Computed values

crystal, theory, result
R3m NiS(10-11) on C2/c Nb2O5(100), r2SCAN+rVV10, smallest cross-interface atomic separation 1.93 angstrom
Ir(110) [Fm-3m] on a LaAlO3(10-14) [R-3c] substrate, r2SCAN+rVV10, smallest cross-interface atomic separation 1.98 angstrom; interface dipole (ID) 0.593 eV
Al(111) [Fm-3m] on a Si(111) [Fd-3m] substrate, r2SCAN+rVV10, smallest cross-interface atomic separation 2.50 angstrom
W5Si3(101) [I4/mcm] on a BiTaO4(010) [Pnna] substrate, r2SCAN+rVV10, smallest cross-interface atomic separation 1.82 angstrom; interface dipole (ID) 1.24 eV
NiGe(001) [Pnma] on a SrCuAs(10-10) [P63/mmc] substrate, r2SCAN+rVV10, smallest cross-interface atomic separation 2.38 angstrom; interface dipole (ID) 0.954 eV
MoO2(010) [P21/c] on a SrMg2Bi2(0001) [P-3m1] substrate, r2SCAN+rVV10, smallest cross-interface atomic separation 1.97 angstrom
P63/mmc Ho(0001) on Pnma YScO3(110), r2SCAN+rVV10, smallest cross-interface atomic separation 2.15 angstrom; interface dipole (ID) 0.42 eV
V3S(100) [I-42m] on a Te(10-10) [P3121] substrate, r2SCAN+rVV10, smallest cross-interface atomic separation 2.61 angstrom; interface dipole (ID) -1.00 eV
LaRu2(111) [Fd-3m] on a MoS2(0001) [R3m] substrate, r2SCAN+rVV10, smallest cross-interface atomic separation 2.63 angstrom; interface dipole (ID) -1.86 eV
Ta(110) [Im-3m] on a ZnAs2(100) [P21/c] substrate, r2SCAN+rVV10, smallest cross-interface atomic separation 2.54 angstrom; interface dipole (ID) 0.795 eV
PdCoO2(01-12) [R-3m] on a RbH(100) [Fm-3m] substrate, r2SCAN+rVV10, smallest cross-interface atomic separation 1.52 angstrom; interface dipole (ID) 2.56 eV
I-42d SiO2(100) on P4/nmm LaCuOSe(100), r2SCAN+rVV10, smallest cross-interface atomic separation 1.64 angstrom